r2SCAN predicts that ZrNi4Zn in F-43m has an entropy of lattice vibrations at 50 K of 13.8 J/(mol K), an entropy of lattice vibrations at 100 K of 55.8 J/(mol K), an entropy of lattice vibrations at 200 K of 132.0 J/(mol K), an entropy of lattice vibrations at 298 K of 185.4 J/(mol K), an entropy of lattice vibrations at 600 K of 285.6 J/(mol K) and an entropy of lattice vibrations at 1000 K of 361.2 J/(mol K). PBEsol+DMFT gives MgHf2Rh in P4mm, tetragonal (at 6 GPa) an electronic specific heat coefficient of 3.688 mJ/(mol K²). r2SCAN predicts that BaB2S4 in Cc, monoclinic has an entropy of lattice vibrations at 50 K of 23.8 J/(mol K), an entropy of lattice vibrations at 100 K of 60.9 J/(mol K), an entropy of lattice vibrations at 200 K of 123.9 J/(mol K), an entropy of lattice vibrations at 298 K of 172.9 J/(mol K), an entropy of lattice vibrations at 600 K of 277.2 J/(mol K) and an entropy of lattice vibrations at 1000 K of 361.9 J/(mol K). r2SCAN predicts that Mn2CuGe2 in Pmma, orthorhombic has an energy above the hull (EAH) of 52 meV atom⁻¹, an E_coh of 3.70 eV per atom, a Fermi-level density of states of 0.36 per eV per atom, a bare Sommerfeld coefficient of 4.25 mJ/(mol K²) and a density of 7.31 g/cm^3. r2SCAN+rVV10 predicts that ordered LaTe0.25S0.75 in P63/mmc, hexagonal has an energy above the hull (EAH) of 12 meV atom⁻¹, an E_coh of 5.88 eV per atom, a Fermi-level density of states of 0.35 per eV per atom, a bare Sommerfeld coefficient of 1.66 mJ/(mol K²), a density of 5.93 g/cm^3 and a DFT+SOC formation energy of -2.296 eV per atom. PET-OMAD-S (machine-learned potential) gives TiNiAl2 in Cmcm, orthorhombic a lowest zone-centre optic mode frequency (negative when imaginary) of 143.4 cm^-1, an average linear CTE at 300 K of 10.51 ppm/°C, a Grüneisen parameter at 300 K of 1.573, a Cp at 300 K of 89.28 J/(mol K) and an absolute entropy at 298.15 K of 96.36 J/(mol K). r2SCAN predicts that ordered AgBSe0.5S1.5 in C2, monoclinic has a Cv (T = 50 K) of 24.8 J/(mol K), a Cv (T = 100 K) of 44.8 J/(mol K), a Cv (T = 200 K) of 69.6 J/(mol K), a Cv (T = 298 K) of 82.0 J/(mol K), a Cv (T = 600 K) of 94.4 J/(mol K) and a Cv (T = 1000 K) of 97.6 J/(mol K). r2SCAN predicts that zinc-blende Si0.5Ge0.5 (at 3 GPa) has an average linear CTE at 300 K of 3.399 ppm/°C, a Grüneisen parameter at 300 K of 0.584, a Cp at 300 K of 21.19 J/(mol K) and an absolute entropy at 298.15 K of 24.12 J/(mol K).